DFT results

- Nb$_4$VW$_3$ (Cmmm): r2SCAN+SOC unit cell volume (Z = 2) 263.9 Å³, volume per atom 16.50 Å³
- Ca$_2$LiZn$_3$Al$_4$ (P$\bar{4}$m2): r2SCAN+rVV10 cell volume (Z = 1) 194.1 Å³